First-principles data

Formula	Space group	System	Theory	Result
InCuAu₂	Fm3̄m, no. 225	-	DFT-r2SCAN	volume 17.0 Å³/atom
VTi₂Si₃	Amm2, no. 38	(100) biaxial strain, ε∥ = +1.6%, ε⊥ = 0	PET-OMat-S (machine-learned potential)	lowest optical phonon at the zone centre (negative if imaginary) 139.8 cm⁻¹
HfGaCl₅	C2/c, no. 15	-	r2SCAN+rVV10	electrons per atom (filled shells, Ga 4s) 2.0; band centre from the valence band top (filled shells, Ga 4s) -2.33 eV; electrons per atom (filled shells, Ga 4p) 0.8; electrons per atom (filled shells, Hf 5d) 2.4; electrons per atom (filled shells, Cl 3p) 5.4; band centre from the valence band top (filled shells, Cl 3p) -2.44 eV
CdSrB₂O₅	C2/c, no. 15	-	DFT-r2SCAN	rms displacement along one axis at 298 K (Sr) 0.089 Å; rms displacement along one axis at 298 K (Cd) 0.085 Å; rms displacement along one axis at 298 K (B) 0.082 Å; rms displacement along one axis at 298 K (O) 0.098 Å